{"compound": "Ta3Te", "space_group": "#12", "system": "temperature: 1000", "method": "self-consistent phonons (a learned potential corrected by r2SCAN+rVV10, on DFT's structure as the potential relaxed it when warm)", "vibrational entropy at 1000 K by SCPH in a potential corrected to r2SCAN [J/(mol K)]": 281.6, "anharmonicity σ, without zero-point motion, at 1000 K by SCPH in a potential corrected to r2SCAN": 0.29}